Simulation summary

LDA gives cubic perovskite TiBaO3 a volume of the unit cell of 61.46 Å³ and a number of atoms in the cell of 5.

r2SCAN gives orthorhombic CrWGe2Si2 (Amm2) a volume of the unit cell (Z = 2) of 162.4 Å³.

PET-OMat-S (machine-learned potential) predicts that tetragonal AlNiLa2O6 (P4/mmm) has a volume of the unit cell of 112.6 Å³ and a number of formula units Z of 1.

r2SCAN gives rhombohedral ReW5VTa (R3m) a volume of the unit cell (hexagonal axes) of 374.9 Å³, a number of formula units Z of 3 and a volume per atom of 15.62 Å³.

TPSS gives tetragonal TaTlK2Se4 (I-42m) a volume of the unit cell (Z = 2) of 529.4 Å³.

r2SCAN predicts that monoclinic Ir4Si3Te (P21/c) has a volume of the unit cell of 542.1 Å³ and a number of atoms in the cell of 32.

SevenNet-0 (machine-learned potential) gives tetragonal CrInCN (P4/mmm) a volume of the unit cell of 46.96 Å³ and a number of atoms in the cell of 4.

r2SCAN predicts that tetragonal Ru2TcSi2 (I4mm) has a volume of the unit cell of 127.3 Å³ and a number of formula units Z of 2.

PET-OMAD-S (machine-learned potential) predicts that tetragonal Al5Sb4Bi (I-4m2) has a volume of the unit cell of 593.6 Å³ and a number of atoms in the cell of 20.

GFN1-xTB (tight binding) gives tetragonal Ga6P2As3Sb (P-4m2) a volume of the unit cell of 291.0 Å³ and a number of formula units Z of 1.

PET-OMat-S (machine-learned potential) predicts that rhombohedral NbSiC2 (R3m) has a volume of the unit cell (hexagonal axes, 12 atoms) of 149.6 Å³ and a volume per atom of 12.47 Å³.

r2SCAN+rVV10 predicts that AlSn3Sb3 (R3m) has a volume of the unit cell (hexagonal axes, Z = 3) of 657.5 Å³ and a volume per atom of 31.31 Å³.

PET-OMat-S (machine-learned potential) predicts that cubic Mn2VSi (Fm-3m) has a volume of the unit cell (16 atoms) of 182.9 Å³.

r2SCAN predicts that monoclinic Ni3GeSi2 (Pm) has a volume of the unit cell of 142.8 Å³ and a number of atoms in the cell of 12.

HSE06 gives LuAu4 (I4/mmm) a volume of the unit cell (10 atoms) of 200.0 Å³ and a volume per atom of 20.00 Å³.

Stillinger-Weber (force field) gives CdZnSeS (I212121) a volume of the unit cell of 379.1 Å³, a number of atoms in the cell of 16 and a volume per atom of 23.69 Å³.